MgGeZn2SO3 in Pmm2, orthorhombic by PBEsol => polycrystalline shear modulus in the Voigt-Reuss-Hill approximation 15.73 GPa, E_VRH 43.54 GPa, maximum phonon frequency at Γ (simulation cell) 619.7 1/cm, Poisson's ratio (Voigt–Reuss–Hill average) 0.384, longitudinal wave velocity of the polycrystalline aggregate 4.640 km s⁻¹, aggregate shear-wave velocity V_S 2.016 km s⁻¹
Sn3Ge7Si2 in C2, neutral Ge vacancy (site 3 of 6), 36-atom cell, from the pure elements by TM (remark: doubtful: it includes the strain energy of another functional's geometry) => defect formation energy 2.44 eV